Simulation summary

With r2SCAN, we obtain for monoclinic palladium silver telluride Pd6Ag3Te (C2/m) a magnetic moment per formula unit of 0.00 μB. Calculations on monoclinic TiCoAs2O6 (C2/c) with r²SCAN+U yield a total magnetic moment per formula unit of 0.00 μ_B. With LDA, we obtain for B2 CoHf (Pm-3m) a magnetic moment per formula unit of 0.00 μB. Calculations on beta-Li3Sb with r2SCAN yield a magnetic moment per formula unit of 0.00 μB. Calculations on C15 Co2Ta (Fd-3m) with AM05 yield a net magnetic moment of 0.59 μB/formula unit. With r²SCAN+rVV10, we obtain for orthorhombic MgSeO3 (Pnma) a total magnetic moment of 0.00 μB per formula unit. Calculations on orthorhombic Mn2Al9 intermetallic (Cmcm) with r2SCAN yield a magnetic moment of 0.00 μB per formula unit. Calculations on tetragonal Ti2FeCo9 intermetallic (P4/mmm) with r2SCAN (remark: doubtful; another spin order may be lower) yield a net moment of 14.18 μB/formula unit. With r2SCAN, we obtain for Cu3S8 (R-3) a total spin moment per formula unit of 0.00 μB. Calculations on tetragonal cesium manganese phosphide CsMn2P2 (I4/mmm) with r2SCAN yield a total spin moment per formula unit of 0.00 μB. With r2SCAN, we obtain for calcite-type YbBO3 (remark: the magnetic order is undecided) a total spin moment of 1.0 μB per formula unit. Calculations on orthorhombic NaSbO2 (Pca21) with PBE yield a magnetic moment per formula unit of 0.00 μB.